According to DFT-r2SCAN, AgB4O6F (space group C2) has a computed band gap volume deformation potential of 0.00 eV and a computed direct band gap deformation potential ∂E_g,dir/∂ln V of 0.00 eV.

At the r2SCAN+rVV10 level, K3ScSb2 (space group Ibam) shows a bulk modulus B_0 of 16 GPa.

At the PBEsol, with HSE06's band energies level, chalcopyrite-type NaPN2 shows an electron mobility weighted by the density-of-states effective mass to the power 3/2 of 38 cm²/Vs and an electron mobility along the c axis of a tetragonal, trigonal or hexagonal crystal of 46 cm²/Vs.

At the DFT-r2SCAN level, SrZn2O3 (space group Cmc21) shows a modulus of elasticity in shear of 29 GPa and a Young's modulus of 81 GPa.

At the vdW-DF3-opt2 level, Li2MoO4 (space group R-3) shows an enthalpy of formation of -2.32 eV atom⁻¹. In the lab, Li2MoO4 (R-3) shows a formation enthalpy of -363.36 kcal/mol, or -2.251 eV/atom (298 K).

According to DFT-r2SCAN, CrZn6 (space group Fm-3m) has an enthalpy of formation of 0.01 eV atom⁻¹.

At the DFT-PBEsol level, KCaAs (space group P4/nmm) shows an enthalpy of formation of -0.85 eV atom⁻¹.

At the r2SCAN+rVV10 level, Rb3Tl2Br9 (space group P-3m1) shows a bulk modulus B_0 of 20 GPa.

According to DFT-HSE06, GaAl3AsSb3 (space group P3m1) has a computed min. direct gap of 0.218 eV.

At the DFT-r2SCAN level, TaPdPt (space group Ama2) shows a 11 component of the elastic stiffness tensor in Voigt notation of 391 GPa, a 12 component of the elastic stiffness tensor in Voigt notation of 150 GPa, a 13 component of the elastic stiffness tensor in Voigt notation of 149 GPa, a 22 component of the elastic stiffness tensor in Voigt notation of 419 GPa, a 23 component of the elastic stiffness tensor in Voigt notation of 177 GPa and a 33 component of the elastic stiffness tensor in Voigt notation of 413 GPa.

At the DFT-r2SCAN level, La6Ag2CN (space group P21/c) shows a resistivity–mean free path product along the worst axis of 28.1 ×10⁻¹⁶ Ω m².

At the DFT-r2SCAN level, SrLaRh2Ga4 (space group Amm2) shows a resistivity–mean free path product along the worst axis of 21.0 ×10⁻¹⁶ Ω m².

At the DFT-r2SCAN level, PtCu2Au (space group Fm-3m) shows a ⟨V_Bader⟩(Pt) of 17.8 Å^3, a ⟨V_Bader⟩(Cu) of 10.2 Å^3 and a ⟨V_Bader⟩(Au) of 17.2 Å^3.

At the r2SCAN+rVV10 level, KNaTe (space group Pnma) (calculated at 300 K) shows an intragrain lattice thermal conductivity along a for a grain size of 100 nm of 0.86 W m-1 K-1, a single-grain lattice thermal conductivity κ_l (b axis, 100 nm grain) of 1.2 W m-1 K-1 and a grain-interior phonon thermal conductivity parallel to c at 100 nm grain size of 0.99 W m-1 K-1.

At the DFT-r2SCAN level, the (100) surface of CaPtSi (space group Pnma) (ending in half a plane of Ca over half a plane of Ca and Si) shows a Δz of surface Ca (positive away from the slab center) of -0.17 Å.

According to r2SCAN with HSE06 band edges, vanadium substituting for beryllium in zinc-blende BeS has a (+/0) thermodynamic transition level above the valence band edge of 2.31 eV, a (+/0) thermodynamic transition level below the conduction band edge of 1.77 eV, a (0/-) thermodynamic transition level above the valence band edge of 4.01 eV and a (0/-) thermodynamic transition level below the conduction band edge of 0.08 eV.

According to DFT-HSE06, F on Se's site in Cu2HgGeSe2S2 (space group C2) has a (+/0) thermodynamic transition level above the valence band edge of 0.76 eV and a (+/0) thermodynamic transition level below the conduction band edge of 0.00 eV.

At the rev-vdW-DF2 level, fcc Ag shows a bulk modulus B_0 of 104 GPa. In experiments on it, the bulk modulus is 103.6 GPa.

According to DFT-r2SCAN, CuTi2Te4 (space group Fd-3m) has a density of 6.06 g/cm^3, an energy above the lowest-energy combination of other phases of 34 meV atom⁻¹, an atomization energy per atom of 3.87 eV atom⁻¹ and a density of states at the Fermi energy of 0.52 per eV per atom.

At the DFT-r2SCAN level, Ir2AgZn3 (space group Cmmm) (remark: metallic, and in good metals electrons carry most of the heat) shows a bulk-to-shear modulus ratio of 2.56, a longitudinal sound velocity v_L of 4.53 km s⁻¹, a transverse speed of sound of 2.30 km s⁻¹, an average elastic wave velocity v_m of 2.57 km s⁻¹, a Debye temp. of 318 K and a κ_ph,min of 0.87 W m-1 K-1.

According to r2SCAN+rVV10, Sr2BiInSe5 (space group Cmc21) has a 44 component of the elastic stiffness tensor in Voigt notation of 21.2 GPa, a 55 component of the elastic stiffness tensor in Voigt notation of 34.6 GPa and a 66 component of the elastic stiffness tensor in Voigt notation of 22.0 GPa.

At the DFT-r2SCAN level, FeNiP (space group P4/nmm) shows a real part of the relative permittivity at 633 nm of -1.4 and an optical dielectric constant (imaginary part, 633 nm) of 24.

At the r2SCAN with HSE06 band edges level, chlorine substituting for oxygen in GaAl3O6 (space group R-3) (frac. coords [0.0, 0.31, 0.13], Wyckoff symbol 18f) shows a zero-phonon line for hole capture in charge state 0 of 5.84 eV, a reorganisation energy λ for hole capture by a centre of charge 0 of 1.80 eV, an average phonon energy for hole capture in charge state 0 of 70 meV, a S (Huang–Rhys, lower bound) for h⁺ capture at q = 0 of 25.9, a classical energy barrier for hole capture by multiphonon emission at charge 0 of 2.26 eV and a vertical emission energy for radiative hole capture by the 0 state of 4.04 eV.

According to r2SCAN+rVV10 with HSE06 band edges, R-3m Ba2NF(10-11) on Ia-3 Ho2O3(110) (remark: 4f levels left out) has a barrier height for holes going from Ba2NF to Ho2O3 of 2.24 eV and a barrier height for electrons going from Ho2O3 to Ba2NF of -1.46 eV.

According to DFT-r2SCAN, CrPd3Au (space group C2/c) has a Cr-site μ_spin magnitude (incl. SOC) of 3.46 Bohr magnetons.

At the r2SCAN+rVV10 shifted to the HSE06 gap level, FrNbOBr4 (space group C2) shows a zero-frequency electronic refractive index of 2.09, a clamped-ion dielectric permittivity ε(∞) of 4.37, a refractive index n (λ = 589 nm) of 2.24, a Δn(λ → ∞) of 0.233, a birefringence at a wavelength of 589 nm of 0.389 and an Abbe number (ν_d) of 6.8.

At the DFT-HSE06 level, Mn2SnS4 (space group Cmmm) (+2.25% shear strain between [010] and [100]) shows a net magnetic moment μ of 0.00 μ_B/atom.

At the DFT-r2SCAN level, Ba3MgPtO6 (space group R-3c) shows an E(VB) − E(VB−1) of 0.00 eV.

At the DFT-HSE06 level, ilmenite-type NaBiO3 shows a clamped-ion dielectric permittivity ε(∞) of 3.77, a refractive index (RI) of 1.94, a birefringence δ of 0.350, a reflectance in the transparent region below the gap of 0.103 and an electronic polarizability of 8.21 Å³ per formula unit.

At the DFT-r2SCAN level, MnPd4Ag3 (space group I4/mmm) shows a manganese site moment of 4.23 Bohr magnetons and a palladium site moment of 0.10 Bohr magnetons.

At the r2SCAN+rVV10 level, Y4PTe3 (space group I4/mmm) shows a resistivity–mean free path product along the worst axis of 53.4 ×10⁻¹⁶ Ω m².

According to r2SCAN+rVV10, Pa-3 CuS2(100) on Pm-3m BaZrO3(100) (remark: this method failed a lab check: work of separation) has a work of separation of 0.690 J/m².